## Ruddlesden-Popper Ba$_{2}$ZrO$_{4}$ in I4/mmm
rigid-ion Morse (force field) results
volume of the unit cell (14 atoms): 238.5 Å³

## monoclinic NbWMo$_{2}$C$_{2}$ in P2$_{1}$
DFT (PBEsol) results
volume of the conventional unit cell (12 atoms): 150.6 Å³

## Ba3InN in Pm-3m
r2SCAN meta-GGA results
conventional cell volume (Z = 1): 175.4 Å³

## LaGa3Al4 in P4/mmm
PET-OMat-S (machine-learned potential) results
conventional cell volume: 162.3 Å³
number of atoms in the cell: 8
volume per atom: 20.29 Å³